DFT results

| formula | space group | method | result |
|---|---|---|---|
| tetragonal FeLa2N2 | I4/mmm | DFT-r2SCAN | shear modulus 62.6 GPa; Young's modulus (Y) 159 GPa; Poisson's ratio σ 0.27; crystal density 6.82 g/cm3; bulk modulus under hydrostatic loading 113 GPa; universal anisotropy index A^U 0.15 |
| monoclinic Ga2Gd4O9 | P21/c | DFT-r2SCAN | shear modulus 61 GPa; Young's modulus (Y) 155 GPa |